Crystal, Space group, System, Method, Remark, Result
Cu2Zn(PO4)(OH)3·2H2O, No. 14, -, r²SCAN, -, energy above the convex hull 8 meV/atom; E_coh 4.03 eV atom⁻¹; D_calc 3.44 g cm⁻³
PrPS4, I41/acd, "(101) surface, ending in 3 S over 2 S", r²SCAN, 4f levels left out, computed surface gap 2.58 eV
MnFe2Se4, No. 12, -, HSE06, -, computed minimum direct band gap 0.65 eV
Pd6PtSi, No. 148, -, r²SCAN, -, maximum ρλ over the transport axes 17.0 ×10⁻¹⁶ Ω m²
ordered Ga0.5Al0.5N, No. 33, -, HSE06, -, computed E_gap 4.41 eV
AuSO4 (gold(II) sulfate), No. 15, -, r²SCAN, -, T_MF 26 K; paramagnetic Curie temperature θ_p -7.4 K; bandwidth of spin-wave excitations 18 meV; highest magnon speed 6.1 km/s
Mn4InSnC2, No. 187, -, r²SCAN, -, DOS at the Fermi level (SOC included) 0.38 per eV per atom
B30Co55W15 metallic glass, -, -, r²SCAN, a learned potential made the glass, harmonic phonon specific heat at 500 K 0.366 kJ/(kg K); harmonic phonon specific heat at 600 K 0.374 kJ/(kg K)